Computed values

Ni37O40 (I4/mmm), gap: HSE06, wavelength: 365, period: 100, width: 30, height: 150 / Meep, on r2SCAN+U with the gap of HSE06 / wire-grid extinction ratio at 365 nm: 5.6 dB / wire-grid transmittance at 365 nm: 85 %